Within r2SCAN meta-GGA, HgCdO<sub>2</sub> in C2/m is found to have a volume of the conventional unit cell of 129.0 Å³ and a number of formula units Z of 2. Within DFT (PBEsol), wurtzite HgTe (remark: doubtful) is found to have a volume of the conventional unit cell (Z = 2) of 138.6 Å³. CsLiSO<sub>4</sub> in Pnma was studied in HSE06 hybrid DFT, where its volume of the conventional unit cell (28 atoms) equals 464.5 Å³. Within r2SCAN+rVV10, C<sub>11</sub>H<sub>8</sub>Br<sub>2</sub> in P2<sub>1</sub> is found to have a volume of the conventional unit cell of 496.9 Å³ and a number of formula units Z of 2. HfIrGa in P-62m was studied in DFT (PBE), where its volume of the conventional unit cell equals 152.8 Å³ and its number of formula units Z equals 3. Within r2SCAN+U, Ba<sub>3</sub>Mn<sub>2</sub>ScO<sub>9</sub> in P6<sub>3</sub>/mmc is found to have a volume of the conventional unit cell of 398.4 Å³ and a number of formula units Z of 2. C<sub>5</sub>H<sub>6</sub>ClN<sub>3</sub>O<sub>3</sub> in P2<sub>1</sub>/c was studied in r2SCAN+rVV10, where its volume of the conventional unit cell (72 atoms) equals 716.4 Å³. Within r2SCAN meta-GGA, In6AlP7 in R3m is found to have a volume of the conventional unit cell (hexagonal axes) of 1048 Å³, a number of atoms in the cell of 42 and a volume per atom of 24.94 Å³. Within r2SCAN meta-GGA, Ba3SrBi2O9 in P-3m1 is found to have a volume of the conventional unit cell (Z = 1) of 249.3 Å³ and a volume per atom of 16.62 Å³. LaGa<sub>3</sub>Ge in Cmcm was studied in r2SCAN meta-GGA, where its volume of the conventional unit cell equals 418.8 Å³ and its number of formula units Z equals 4. Cu<sub>2</sub>Hg<sub>2</sub>Se<sub>2</sub>IBr in P2<sub>1</sub> was studied in HSE06+D3, where its volume of the conventional unit cell equals 406.1 Å³ and its number of formula units Z equals 2. Within SCAN, Ta2AlB in P63/mmc is found to have a volume of the conventional unit cell of 118.3 Å³, a number of formula units Z of 2 and a volume per atom of 14.79 Å³. half-Heusler ZrNiSn was studied in PET-MAD-S 1.6 (machine-learned potential), where its volume of the conventional unit cell equals 228.5 Å³, its number of formula units Z equals 4 and its volume per atom equals 19.05 Å³. LuFe<sub>6</sub>GaGe<sub>5</sub> in P-6m2 was studied in DFT (PBE), where its volume of the conventional unit cell (Z = 1) equals 179.7 Å³. In<sub>5</sub>NAs<sub>4</sub> in R3m was studied in DFT-LDA, where its volume of the conventional unit cell (hexagonal axes, 30 atoms) equals 749.7 Å³. Within DFT (PBEsol), Ga7N2As3Sb2 in R3m is found to have a volume of the conventional unit cell (hexagonal axes, 42 atoms) of 875.0 Å³. Nb<sub>4</sub>Ru<sub>5</sub>Ir in P-1 was studied in DFT (PBEsol), where its volume of the conventional unit cell (10 atoms) equals 151.6 Å³ and its volume per atom equals 15.16 Å³. Cd<sub>3</sub>HgS<sub>2</sub>Se<sub>2</sub> in R3m was studied in Stillinger-Weber (force field), where its volume of the conventional unit cell (hexagonal axes) equals 630.9 Å³ and its number of atoms in the cell equals 24. Within MS0, Nb<sub>3</sub>CN<sub>2</sub> in I4/mmm is found to have a volume of the conventional unit cell of 130.9 Å³ and a number of formula units Z of 2. Na2CoC2O6 in P-1 was studied in PBE+U, where its volume of the conventional unit cell equals 119.6 Å³ and its number of atoms in the cell equals 11. Cu<sub>2</sub>Ti<sub>2</sub>O<sub>5</sub> in P-1 was studied in r2SCAN meta-GGA, where its volume of the conventional unit cell equals 860.4 Å³, its number of atoms in the cell equals 72 and its volume per atom equals 11.95 Å³. Within MACE-MPA-0 (machine-learned potential), SrPbSi<sub>2</sub>O<sub>6</sub> in P4/mmm is found to have a volume of the conventional unit cell of 103.4 Å³ and a number of atoms in the cell of 10. MnRhPd14 in Amm2 was studied in r2SCAN meta-GGA, where its volume of the conventional unit cell equals 477.4 Å³ and its number of atoms in the cell equals 32. Ba<sub>4</sub>Pt<sub>3</sub>Ge<sub>12</sub>Si<sub>4</sub>P<sub>4</sub> in P-43n was studied in r2SCAN+rVV10, where its volume of the conventional unit cell equals 1178 Å³ and its number of formula units Z equals 2. Within r2SCAN meta-GGA, V3ReW2P6 in P-31m is found to have a volume of the conventional unit cell (12 atoms) of 164.3 Å³. KCoH<sub>3</sub> in Pm-3m was studied in r2SCAN meta-GGA, where its volume of the conventional unit cell equals 47.85 Å³ and its number of atoms in the cell equals 5. AuGa in Cmmm was studied in PET-OMat-S (machine-learned potential), where its volume of the conventional unit cell (4 atoms) equals 76.33 Å³. Within PET-OMat-S (machine-learned potential), NbTaO<sub>4</sub> in Cmmm is found to have a volume of the conventional unit cell of 146.0 Å³ and a number of formula units Z of 2. LaNi<sub>2</sub> in P6<sub>3</sub>/mmc was studied in r2SCAN meta-GGA, where its volume of the conventional unit cell equals 196.8 Å³ and its number of atoms in the cell equals 12. CdAs in Pbca was studied in PET-MAD-S 1.6 (machine-learned potential), where its volume of the conventional unit cell (Z = 8) equals 382.4 Å³. CaIrP in Pmc2<sub>1</sub> was studied in r2SCAN meta-GGA, where its volume of the conventional unit cell (12 atoms) equals 232.6 Å³. LaNi<sub>2</sub>Ga in R-3m was studied in HSE06 hybrid DFT, where its volume of the conventional unit cell (hexagonal axes) equals 217.4 Å³, its number of atoms in the cell equals 12 and its volume per atom equals 18.12 Å³.